Computed values

We ran revPBE+D3 on Cu3CdTi4O12 (Im-3) and found that its μ_spin(Cu) is 0.55 μ_B.
When CuSiO3·H2O dioptase is calculated with rev-vdW-DF2, the μ_spin(Cu) is 0.60 μ_B.